DFT results

TiTaVO6 (No. 102) was studied in r2SCAN+U, where its electrons per atom (filled shells, Ti 3d) equals 1.8, its band centre from the valence band top (filled shells, Ti 3d) equals -4.89 eV, its electrons per atom (filled shells, Ta 5d) equals 2.3, its band centre from the valence band top (filled shells, Ta 5d) equals -5.47 eV, its electrons per atom (filled shells, V 3d) equals 3.0 and its band centre from the valence band top (filled shells, V 3d) equals -2.25 eV.